Q: What does r2SCAN+D3(BJ)-ATM give for CaRbAt3 [No. 194]?
A: The mean high-frequency relative permittivity is 3.609, the direction-averaged n(0) is 1.900 and the signed birefringence (n_ε − n_ω) is -0.010.

Task: estimate the r2SCAN+rVV10 result for cubic SrTiO3 (100) on top of orthorhombic FeP2 (101).
Answer: interfacial work of separation 1.84 J/m², shortest nearest-neighbour distance across the interface 1.68 Å and interfacial dipole shift -0.656 eV